## LuHS in P-6m2
perturbation theory for the dielectric response (r2SCAN) results
electronic dielectric constant used for the polaron calculation: 7.48